First-principles data

Sr5Sn2As6 (Pbam) was studied in r2SCAN+rVV10, where its u_rms(As) along a at 298 K equals 0.098 Å, its rms displacement of As along the b axis at 298 K equals 0.102 Å and its square root of the c-axis mean-square displacement (MSD) of As at 298 K equals 0.098 Å. Within DFT-r2SCAN, SrVO2(PO4) (P21/c) is found to have a u_rms(P) along a at 298 K of 0.090 Å, an rms displacement of P along the b axis at 298 K of 0.071 Å, a square root of the c-axis mean-square displacement (MSD) of P at 298 K of 0.071 Å, a u_rms(O) along a at 298 K of 0.108 Å, an rms displacement of O along the b axis at 298 K of 0.092 Å and a square root of the c-axis mean-square displacement (MSD) of O at 298 K of 0.098 Å.